Simulation summary

Q: What does DFT-r2SCAN give for the yttrium platinum boride YPt2B (P6222)?
A: The electron-phonon coupling strength is 0.14, the share of the total EPC constant due to the three lowest-frequency phonon branches is 13 %, the superconducting transition temperature is 0.00 K, the anisotropic superconducting transition temperature is 0.00 K, the electronic specific heat coefficient γ including electron-phonon enhancement is 2.6 mJ/(K² mol of formula units) and the N(E_F) for both spins is 0.24 per eV per atom.

Q: What does DFT-r2SCAN give for Ba2Zn (I4/mmm)?
A: The electron-phonon coupling strength is 0.49, the share of the total EPC constant due to the three lowest-frequency phonon branches is 40 %, the superconducting transition temperature is 0.53 K, the anisotropic superconducting transition temperature is 0.72 K, the Tc (McMillan) is 0.59 K and the critical temperature T_c estimated with the Allen–Dynes equation is 0.60 K.

Task: estimate the DFT-r2SCAN result for the strontium aluminum silicide Sr3Al2Si2 (Immm).
Answer: electron-phonon coupling strength 0.26, share of the total EPC constant due to the three lowest-frequency phonon branches 12 %, superconducting transition temperature 0.00 K, anisotropic superconducting transition temperature 0.00 K, electronic specific heat coefficient γ including electron-phonon enhancement 5.5 mJ/(K² mol of formula units) and N(E_F) for both spins 0.26 per eV per atom

Task: estimate the DFT-r2SCAN result for the Y-Cd compound YCd3 (Cmcm).
Answer: electron-phonon coupling strength 0.35, share of the total EPC constant due to the three lowest-frequency phonon branches 24 %, superconducting transition temperature 0.00 K, anisotropic superconducting transition temperature 0.00 K, electronic specific heat coefficient γ including electron-phonon enhancement 5.5 mJ/(K² mol of formula units) and N(E_F) for both spins 0.43 per eV per atom

Task: estimate the DFT-PBEsol result for the Co-Ga compound Co5Ga (C2/m).
Answer: EPC constant λ for minority-spin electrons 0.65 and λ_tr (minority spin) 0.70

Task: estimate the DFT-r2SCAN result for the Ti-Cu-Ag compound Ti8CuAg3 (P4/mmm).
Answer: electron-phonon coupling strength 0.34, share of the total EPC constant due to the three lowest-frequency phonon branches 21 %, superconducting transition temperature 0.00 K, anisotropic superconducting transition temperature 0.00 K, electronic specific heat coefficient γ including electron-phonon enhancement 20 mJ/(K² mol of formula units) and N(E_F) for both spins 0.54 per eV per atom

Q: What does DFT-r2SCAN give for La2NiSb4 (P-4m2)?
A: The electron-phonon coupling strength is 0.40, the share of the total EPC constant due to the three lowest-frequency phonon branches is 21 %, the superconducting transition temperature is 0.21 K, the anisotropic superconducting transition temperature is 0.30 K, the Tc (McMillan) is 0.24 K and the critical temperature T_c estimated with the Allen–Dynes equation is 0.24 K.

Q: What does DFT-r2SCAN give for the Y-Sc-Au compound YScAu4 (P4/mmm)?
A: The electron-phonon coupling strength is 0.19, the share of the total EPC constant due to the three lowest-frequency phonon branches is 26 %, the superconducting transition temperature is 0.00 K, the anisotropic superconducting transition temperature is 0.00 K, the electronic specific heat coefficient γ including electron-phonon enhancement is 5.7 mJ/(K² mol of formula units) and the N(E_F) for both spins is 0.34 per eV per atom.